Simulation summary

Formula	Symmetry	System	Functional	Formation energy with Fermi level in mid gap [eV]
orthorhombic SrCa3Te4	Cmmm	La-for-Ca substitution (La_Ca), Wyckoff position 4f (0.25, 0.25, 0.5), growth conditions most favorable for the defect	r²SCAN+rVV10 with HSE06 band edges	-0.49